1. 4H-S$_2$Sn, at 600 K: r²SCAN+rVV10 Λ$_{median}$ of heat-carrying phonons 27 nm, median speed of heat-carrying phonons 3.0 km/s, median τ of heat-carrying phonons 7.2 ps
2. monoclinic FO$_4$PW (C2/c, monoclinic), at 600 K: r²SCAN+U cubic anharmonicity of the forces at classical thermal amplitudes as a percentage of the harmonic term 19, 100 × τ$_{4ph}$⁻¹/τ$_{total}$⁻¹ for heat-carrying modes 36, percentage of lattice thermal conductivity from wave-like tunnelling 23
3. Y8CoPd7Sb8 (F-43m), double counting: fixed, bands: pbesol, kelvin: 600: PBEsol+DMFT at 600 K with a fixed double counting magnetic-ion character at the poorer band edge in DMFT, set to 0 if gapless or if a wide band determines the gap 0.00 %
4. Ba2Mg3Zn2 (C2/m): r²SCAN occupation n_5p per Ba atom 6.0, band center ε_5p − E$_F$ of occupied Ba states -14.14 eV, occupation n_3d per Zn atom 10, band center ε_3d − E$_F$ of occupied Zn states -7.27 eV
5. α-quartz GeO$_2$: r²SCAN dimensionless Fröhlich coupling strength for electrons 1.58, electron polaron binding energy 114 meV, m*$_{pol}$ (electron) 0.56 m₀, average LO phonon energy 71 meV
6. Pt4Pd5Zn4 (I4/m), (110) surface, 20.5 Å film: r²SCAN specific surface energy 1.82 J/m²
7. monoclinic Ca$_3$Ga$_2$P$_4$ (C2/c, monoclinic), O at the P position (O$_\text{P}$), site 8f at 0.15 0.09 0.94: HSE (remark: further charges may be stable) transition level (+/-) above E$_v$ 0.98 eV, transition level (+/-) below E$_c$ 0.70 eV
8. cubic perovskite BaNbO$_3$ (Pm$\bar{3}$m, cubic), at 300 K: r²SCAN (remark: metallic, and in good metals electrons carry most of the heat; the lattice part leaves out scattering by electrons, so may be too high) electronic thermal conductivity LσT at 300 K (Wiedemann–Franz) 74 W m⁻¹ K⁻¹, phonon thermal conductivity 12 W m⁻¹ K⁻¹, lattice thermal conductivity κ$_l$ in the absence of isotopic disorder 12 W m⁻¹ K⁻¹, lattice thermal conductivity at a crystallite size of 100 nm 7.6 W m⁻¹ K⁻¹, lattice component of thermal diffusivity 4.8 mm²/s, volumetric heat capacity at constant volume 2.45 MJ/(m³ K), anharmonic phonon linewidth as a percentage of phonon frequency (weighted by heat capacity) 1.3
9. monoclinic C$_{12}$H$_{14}$O$_4$S (P2$_1$, monoclinic): r²SCAN+rVV10 mean atomic volume 9.3 Å^3/atom
10. hexagonal P$_3$YZn$_3$ (P6$_3$/mmc, hexagonal): r²SCAN energy above the ground-state hull 0.0 meV/atom, cohesive energy of the solid 3.42 eV per atom, density 4.64 g/cc
11. VP2S6 (P1), at 600 K: r²SCAN+rVV10 cutoff frequency for 50% of the phonon heat transport 54 cm^-1, cutoff frequency for 90% of the phonon heat transport 107 cm^-1
12. tetragonal FeLi$_3$N$_2$ (P$\bar{4}$m2, tetragonal): r²SCAN K$_0$ 106 GPa
13. orthorhombic Al$_3$As$_3$BiGa (Pmm2, orthorhombic): PET-MAD-S 1.6 (machine-learned potential) wavenumber of the lowest-lying optical phonon at the Brillouin zone centre (negative if imaginary) 55.91 cm^-1, average κ$_L$ at 300 K 20.77 W m⁻¹ K⁻¹, average lattice thermal conductivity of the isotopically pure crystal at 300 K 20.93 W m⁻¹ K⁻¹
14. hexagonal GeNV$_2$ (P6$_3$/mmc, hexagonal): r²SCAN free-carrier plasma energy without interband screening 3.46 eV, smallest principal value of unscreened ħω_p 2.79 eV, lowest bulk plasmon energy 17.05 eV, LSPR quality factor −ε′/ε″ (λ = 633 nm) 0.25, solar absorptivity of the opaque material 41 %, daylight transmission at 10 nm thickness 29 %
15. η-Mn$_3$N$_2$: GGA-PBEsol ρ(300 K) 62.0 micro-ohm cm
16. monoclinic O$_5$Ti$_2$V (C2/c, monoclinic): r²SCAN formation energy -3.13 eV per atom